Au2MgGeS3Se in Cm was studied in PET-MAD-S 1.6 (machine-learned potential), where its unit cell volume equals 363.6 Å³ and its number of atoms in the cell equals 16. Within DFT-r2SCAN, Ca₂Y₂In₃ in R3̄m is found to have a cell volume (hexagonal axes, Z = 3) of 638.8 Å³.